We ran HSE06+BSE on Br1 C1 N1 (space group Pmmn) (at 1.5 GPa) and found that its binding energy of the lowest Q = 0 exciton is 1.871 eV, its lowest bright exciton energy is 4.500 eV and its RI at 589 nm (incl. excitons) is 1.852.
When F6 Mg1 Si1 (space group Fm-3m) is calculated with HSE06+BSE, the binding energy of the lowest Q = 0 exciton is 2.184 eV and the RI at 589 nm (incl. excitons) is 1.392.